Computed values

The (10-10) surface of Sr2CdO3 (space group P-3m1) (6.1 Å film) was studied in hybrid DFT (HSE06), where its average nearest-neighbor distance equals 2.285 Å, its z_max − z_min of the slab's atomic positions equals 4.765 Å and its smallest interatomic separation equals 2.133 Å.

Within DFT (PBEsol), YPd2Ge2 (space group I4/mmm) (+0.5% strain applied along the [100] axis) is found to have a lowest Γ-point phonon frequency excluding acoustic modes (imaginary reported as negative) of 76.90 cm-1.